* Bi2PdCs2 (space group #63): r2SCAN+rVV10 average on-site force constant of Cs 24 N/m, average on-site force constant of Pd 88 N/m, average on-site force constant of Bi 89 N/m
* In3Gd5O (space group #140): r2SCAN meta-GGA average on-site force constant of Gd 89 N/m, average on-site force constant of In 70 N/m, average on-site force constant of O 120 N/m